First-principles data

crystal	space group	system	theory	remark	result
C15 ScAl₂	Fd3̄m	-	r²SCAN	metallic, and in good metals electrons carry most of the heat	electronic thermal conductivity by Wiedemann Franz at 300 K 45 W/(m K); bulk over shear modulus 1.20; longitudinal sound speed 8.11 km/s; transverse sound speed 5.09 km/s; mean sound speed 5.61 km/s; Debye temperature 637 K; minimum lattice thermal conductivity 1.5 W/(m K)
Y2GaGe	Amm2	-	r²SCAN	metallic, and in good metals electrons carry most of the heat	electronic thermal conductivity by Wiedemann Franz at 300 K 19 W/(m K); bulk over shear modulus 1.35; longitudinal sound speed 5.27 km/s; transverse sound speed 3.22 km/s; mean sound speed 3.56 km/s; Debye temperature 371 K; minimum lattice thermal conductivity 0.80 W/(m K)
Sc₂NS	P6₃/mmc	-	r²SCAN	metallic, and in good metals electrons carry most of the heat	electronic thermal conductivity by Wiedemann Franz at 300 K 27 W/(m K); bulk over shear modulus 1.37; longitudinal sound speed 8.65 km/s; transverse sound speed 5.26 km/s; mean sound speed 5.81 km/s; Debye temperature 712 K; minimum lattice thermal conductivity 1.8 W/(m K)
YCo₂B₂	I4/mmm	-	r²SCAN	metallic, and in good metals electrons carry most of the heat	electronic thermal conductivity by Wiedemann Franz at 300 K 58 W/(m K); bulk over shear modulus 1.35; longitudinal sound speed 6.90 km/s; transverse sound speed 4.21 km/s; mean sound speed 4.65 km/s; Debye temperature 609 K; minimum lattice thermal conductivity 1.6 W/(m K)
LaYPdPt	Amm2	-	r²SCAN	metallic, and in good metals electrons carry most of the heat	electronic thermal conductivity by Wiedemann Franz at 300 K 35 W/(m K); bulk over shear modulus 3.22; longitudinal sound speed 3.68 km/s; transverse sound speed 1.72 km/s; mean sound speed 1.94 km/s; Debye temperature 201 K; minimum lattice thermal conductivity 0.48 W/(m K)
ScNi₂Ge	P6₃/mmc	-	r²SCAN	metallic, and in good metals electrons carry most of the heat	electronic thermal conductivity by Wiedemann Franz at 300 K (PBEsol) 49 W/(m K); bulk over shear modulus 1.97; longitudinal sound speed 5.92 km/s; transverse sound speed 3.26 km/s; mean sound speed 3.63 km/s; Debye temperature 447 K; minimum lattice thermal conductivity 1.2 W/(m K)
Mo₃N₂	R3̄c	-	r²SCAN	metallic, and in good metals electrons carry most of the heat	electronic thermal conductivity by Wiedemann Franz at 300 K 15 W/(m K); bulk over shear modulus 2.23; longitudinal sound speed 7.57 km/s; transverse sound speed 4.01 km/s; mean sound speed 4.48 km/s; Debye temperature 594 K; minimum lattice thermal conductivity 1.7 W/(m K)
PrNiP	P6₃/mmc	-	r²SCAN	metallic, and in good metals electrons carry most of the heat	electronic thermal conductivity by Wiedemann Franz at 300 K 14 W/(m K); bulk over shear modulus 2.14; longitudinal sound speed 5.32 km/s; transverse sound speed 2.86 km/s; mean sound speed 3.19 km/s; Debye temperature 358 K; minimum lattice thermal conductivity 0.87 W/(m K)
YSc₂InN	P4/mmm	-	r²SCAN	metallic, and in good metals electrons carry most of the heat	electronic thermal conductivity by Wiedemann Franz at 300 K 29 W/(m K); bulk over shear modulus 1.31; longitudinal sound speed 6.30 km/s; transverse sound speed 3.87 km/s; mean sound speed 4.28 km/s; Debye temperature 475 K; minimum lattice thermal conductivity 1.1 W/(m K)
Cu2InSeS2	Cc	-	r²SCAN	metallic, and in good metals electrons carry most of the heat	electronic thermal conductivity by Wiedemann Franz at 300 K 20 W/(m K); bulk over shear modulus 3.18; longitudinal sound speed 4.53 km/s; transverse sound speed 2.13 km/s; mean sound speed 2.40 km/s; Debye temperature 260 K; minimum lattice thermal conductivity 0.65 W/(m K)
Cu₇Ag	P4/mmm	-	r²SCAN	metallic, and in good metals electrons carry most of the heat	electronic thermal conductivity by Wiedemann Franz at 300 K 340 W/(m K); bulk over shear modulus 3.18; longitudinal sound speed 4.79 km/s; transverse sound speed 2.25 km/s; mean sound speed 2.54 km/s; Debye temperature 328 K; minimum lattice thermal conductivity 0.97 W/(m K)
Rh₂In₃	P3̄m1	-	r²SCAN	metallic, and in good metals electrons carry most of the heat	electronic thermal conductivity by Wiedemann Franz at 300 K 48 W/(m K); bulk over shear modulus 2.75; longitudinal sound speed 4.49 km/s; transverse sound speed 2.22 km/s; mean sound speed 2.49 km/s; Debye temperature 277 K; minimum lattice thermal conductivity 0.69 W/(m K)
Ni₂GeSi	P2₁/m	-	r²SCAN	metallic, and in good metals electrons carry most of the heat	electronic thermal conductivity by Wiedemann Franz at 300 K 70 W/(m K); bulk over shear modulus 2.06; longitudinal sound speed 6.11 km/s; transverse sound speed 3.32 km/s; mean sound speed 3.70 km/s; Debye temperature 473 K; minimum lattice thermal conductivity 1.3 W/(m K)
Sc3Si2	P4/mbm	-	r²SCAN	metallic, and in good metals electrons carry most of the heat	electronic thermal conductivity by Wiedemann Franz at 300 K 12 W/(m K); bulk over shear modulus 1.40; longitudinal sound speed 7.54 km/s; transverse sound speed 4.56 km/s; mean sound speed 5.04 km/s; Debye temperature 559 K; minimum lattice thermal conductivity 1.3 W/(m K)
Sr₅Rh₁₄B₁₀	Fmmm	-	r²SCAN	metallic, and in good metals electrons carry most of the heat	electronic thermal conductivity by Wiedemann Franz at 300 K (PBEsol) 32 W/(m K); bulk over shear modulus 1.86; longitudinal sound speed 6.16 km/s; transverse sound speed 3.45 km/s; mean sound speed 3.84 km/s; Debye temperature 477 K; minimum lattice thermal conductivity 1.3 W/(m K)
Y₂Ag₃	I4/mmm	-	r²SCAN	metallic, and in good metals electrons carry most of the heat	electronic thermal conductivity by Wiedemann Franz at 300 K 30 W/(m K); bulk over shear modulus 2.81; longitudinal sound speed 3.90 km/s; transverse sound speed 1.91 km/s; mean sound speed 2.15 km/s; Debye temperature 227 K; minimum lattice thermal conductivity 0.54 W/(m K)
Hf₅Ge₃	P6₃/mcm	T/K = 300	r²SCAN	metallic, and in good metals electrons carry most of the heat; the lattice part leaves out scattering by electrons, so may be too high	electronic thermal conductivity by Wiedemann Franz at 300 K 20 W/(m K); lattice thermal conductivity (a) 7.0 W/(m K); lattice thermal conductivity (b) 7.0 W/(m K); lattice thermal conductivity (c) 11 W/(m K)
MnGaGe	P4/nmm	T/K = 300	r²SCAN	metallic, and in good metals electrons carry most of the heat; the lattice part leaves out scattering by electrons, so may be too high	electronic thermal conductivity by Wiedemann Franz at 300 K (PBEsol) 8.3 W/(m K); lattice thermal conductivity (a) 4.9 W/(m K); lattice thermal conductivity (b) 4.9 W/(m K); lattice thermal conductivity (c) 5.8 W/(m K)
ScV₂Al₄	I4/mmm	-	r²SCAN	metallic, and in good metals electrons carry most of the heat	electronic thermal conductivity by Wiedemann Franz at 300 K 35 W/(m K); bulk over shear modulus 1.23; longitudinal sound speed 7.81 km/s; transverse sound speed 4.87 km/s; mean sound speed 5.37 km/s; Debye temperature 632 K; minimum lattice thermal conductivity 1.5 W/(m K)
ScHf₆N₈	Fm3̄m	-	r²SCAN	metallic, and in good metals electrons carry most of the heat	electronic thermal conductivity by Wiedemann Franz at 300 K 44 W/(m K); bulk over shear modulus 1.37; longitudinal sound speed 6.66 km/s; transverse sound speed 4.05 km/s; mean sound speed 4.47 km/s; Debye temperature 581 K; minimum lattice thermal conductivity 1.6 W/(m K)
MgV2Ga4	I4/mmm	-	r²SCAN	metallic, and in good metals electrons carry most of the heat	electronic thermal conductivity by Wiedemann Franz at 300 K 27 W/(m K); bulk over shear modulus 1.63; longitudinal sound speed 5.48 km/s; transverse sound speed 3.18 km/s; mean sound speed 3.53 km/s; Debye temperature 419 K; minimum lattice thermal conductivity 1.0 W/(m K)
Y₃Zn₁₁	Immm	-	r²SCAN	metallic, and in good metals electrons carry most of the heat	electronic thermal conductivity by Wiedemann Franz at 300 K 24 W/(m K); bulk over shear modulus 2.07; longitudinal sound speed 4.55 km/s; transverse sound speed 2.47 km/s; mean sound speed 2.75 km/s; Debye temperature 316 K; minimum lattice thermal conductivity 0.79 W/(m K)
ScZrTi₂P₂	I4mm	-	r²SCAN	metallic, and in good metals electrons carry most of the heat	electronic thermal conductivity by Wiedemann Franz at 300 K 23 W/(m K); bulk over shear modulus 1.56; longitudinal sound speed 7.26 km/s; transverse sound speed 4.27 km/s; mean sound speed 4.73 km/s; Debye temperature 553 K; minimum lattice thermal conductivity 1.4 W/(m K)
HfBeSi	P6₃/mmc	-	r²SCAN	metallic, and in good metals electrons carry most of the heat	electronic thermal conductivity by Wiedemann Franz at 300 K 57 W/(m K); bulk over shear modulus 1.21; longitudinal sound speed 6.15 km/s; transverse sound speed 3.86 km/s; mean sound speed 4.25 km/s; Debye temperature 525 K; minimum lattice thermal conductivity 1.3 W/(m K)